KBa3Hg2Sb2O12 [Pn-3m] by r2SCAN+rVV10 -> plasma frequency along a 2.68 eV, plasma frequency along b 2.68 eV, plasma frequency along c 2.68 eV, highest plasma frequency of any direction 2.68 eV